Within DFT-HSE06, Ni₆V₂O₉ (P3̄1c) is found to have a cell volume V of 325.7 Å³ and a number of atoms in the cell of 34.
Ba₂HfTaO₆ (Fm3̄m) was studied in SevenNet-0 (machine-learned potential), where its unit cell volume (40 atoms) equals 580.4 Å³.
TiNi2Be (R-3m) was studied in DFT-r2SCAN, where its conventional cell volume (hexagonal axes) equals 403.9 Å³ and its number of atoms in the cell equals 36.
WMoC (P3̄m1) was studied in PET-MAD-S 1.6 (machine-learned potential), where its volume of the unit cell equals 74.89 Å³ and its number of atoms in the cell equals 6.
ZrSn₂S₅Se (P3m1) was studied in r2SCAN+D3(BJ), where its volume of the conventional unit cell (9 atoms) equals 210.8 Å³.
Y₂GaTe (Cmcm) was studied in DFT-r2SCAN, where its unit cell volume equals 424.6 Å³ and its number of formula units Z equals 4.
RbAgHgBr₅ (C2/c) was studied in r2SCAN+rVV10, where its unit cell volume (Z = 4) equals 1056 Å³.
VPd5Ag2 (I4/mmm) was studied in DFT-r2SCAN, where its unit cell volume (16 atoms) equals 244.6 Å³ and its volume per atom equals 15.29 Å³.
ZrO2 (P42/nmc) was studied in DFT-PBE, where its volume of the unit cell equals 69.30 Å³ and its number of formula units Z equals 2.
Within DFT (LDA), LiNi₂Si (Fm3̄m) is found to have a cell volume V (Z = 4) of 159.7 Å³.
KNaBr₂ (P3̄m1) was studied in DFT (LDA), where its unit-cell volume (4 atoms) equals 114.0 Å³.
Within DFT-r2SCAN, NaLuPo₂ (R3̄m) is found to have a unit cell volume (hexagonal axes) of 396.8 Å³ and a number of formula units Z of 3.
Within DFT-HSE06, zincblende MgS is found to have a unit cell volume of 181.6 Å³, a number of formula units Z of 4 and a volume per atom of 22.70 Å³.
Within DFT-PBE, HfSn3O8 (P2/m) is found to have a conventional cell volume of 151.2 Å³, a number of atoms in the cell of 12 and a volume per atom of 12.60 Å³.
Nb5Si2N8 (P-6m2) was studied in DFT-r2SCAN, where its unit-cell volume equals 168.8 Å³ and its number of atoms in the cell equals 15.
Within r2SCAN+U, Sr₃ZnV₁₂O₃₂ (Cm) is found to have a cell volume (Z = 2) of 1305 Å³ and a volume per atom of 13.59 Å³.
Within r2SCAN+rVV10, RbCoO₂ (Cmcm) is found to have a cell volume V (Z = 4) of 302.4 Å³.
Ba9In4 (I4/m) was studied in DFT-r2SCAN, where its conventional cell volume equals 1192 Å³, its number of atoms in the cell equals 26 and its volume per atom equals 45.86 Å³.
Cd₃Zn₁₂CoSe₁₆ (I4̄3m) was studied in DFT-r2SCAN, where its unit cell volume equals 1518 Å³ and its number of formula units Z equals 2.
In₄AlP₅ (Imm2) was studied in DFT-r2SCAN, where its unit cell volume equals 491.9 Å³ and its number of formula units Z equals 2.
TlTmS₂ (R3̄m) was studied in r2SCAN+rVV10, where its unit cell volume (hexagonal axes) equals 298.8 Å³, its number of atoms in the cell equals 12 and its volume per atom equals 24.90 Å³.
Within DFT-PBEsol, Mg₄TaAg₅ (P4/mmm) is found to have a cell volume V (Z = 1) of 173.8 Å³.
Within GFN1-xTB (tight binding), W₂MoReS₈ (Imm2) (remark: doubtful: it relaxed to a cell whose proportions differ from the given one's by over 8%) is found to have a unit cell volume (Z = 2) of 414.0 Å³.
LaGa₂AlN₄ (P3₁21) was studied in DFT-r2SCAN, where its cell volume equals 306.2 Å³ and its number of atoms in the cell equals 24.
Within r2SCAN+D3(BJ), BiIn3Se6 (Pm) is found to have a cell volume V (10 atoms) of 269.3 Å³ and a volume per atom of 26.93 Å³.
Nb₂NiAl₃ (R3̄m) was studied in DFT-PBEsol, where its unit-cell volume (hexagonal axes) equals 263.4 Å³, its number of atoms in the cell equals 18 and its volume per atom equals 14.63 Å³.
Within revTPSS, MgSiN₂ (R3̄m) is found to have a conventional cell volume (hexagonal axes) of 157.5 Å³ and a number of atoms in the cell of 12.
YAsTe (P4/nmm) was studied in DFT-HSE06, where its volume of the conventional unit cell (6 atoms) equals 149.2 Å³.
Within PET-OMAD-S (machine-learned potential), Mo₄SnPb₃O₁₆ (R3) is found to have a volume of the conventional unit cell (hexagonal axes) of 1173 Å³, a number of atoms in the cell of 72 and a volume per atom of 16.30 Å³.
Within OFR2, CaY₂InO (P4/mmm) is found to have a cell volume of 107.4 Å³ and a number of formula units Z of 1.
columbite MgNb₂O₆ was studied in r2SCAN+D3, where its conventional cell volume equals 404.3 Å³ and its number of atoms in the cell equals 36.
Ta₃Nb₄N₇ (I4mm) was studied in DFT-PBE, where its conventional cell volume (28 atoms) equals 303.0 Å³.